- monoclinic C10H13N3O7 [P21]: r²SCAN+rVV10 unit-cell volume (66 atoms) 638.2 Å³